Computed values

As1 K1 Li1 Rb1 (No. 11) by DFT (r2SCAN) -> unit cell volume 255.6 Å³, number of formula units Z 2, volume per atom 31.95 Å³